[r²SCAN+rVV10] TiGe₂O₆ (C2/c, #15): average surface energy of the equilibrium crystal shape = 0.87 J/m^2, surface area fraction of the dominant form on the equilibrium crystal shape = 45 %, flatness of the Wulff polyhedron = 1.05, elongation ratio of the Wulff shape = 1.42, sphericity of the Wulff shape = 0.86, energy of formation for a particle 5 nanometres in size = -2.215 eV/atom
[r²SCAN+U] CsVF3 (P63/mmc): average surface energy of the equilibrium crystal shape = 0.26 J/m^2, surface area fraction of the dominant form on the equilibrium crystal shape = 81 %, flatness of the Wulff polyhedron = 1, elongation ratio of the Wulff shape = 4, sphericity of the Wulff shape = 0.75, energy of formation for a particle 5 nanometres in size = -2.969 eV/atom
[r2SCAN] UBaO₄ (Pbcm, #57): average surface energy of the equilibrium crystal shape = 0.81 J/m^2, surface area fraction of the dominant form on the equilibrium crystal shape = 40 %, flatness of the Wulff polyhedron = 1.05, elongation ratio of the Wulff shape = 1.14, sphericity of the Wulff shape = 0.91, energy of formation for a particle 5 nanometres in size = -3.336 eV/atom
[r2SCAN] SnInSc (Cmcm, #63): average surface energy of the equilibrium crystal shape = 0.82 J/m^2, surface area fraction of the dominant form on the equilibrium crystal shape = 39 %, flatness of the Wulff polyhedron = 1.23, elongation ratio of the Wulff shape = 1.15, sphericity of the Wulff shape = 0.92, energy of formation for a particle 5 nanometres in size = -0.322 eV/atom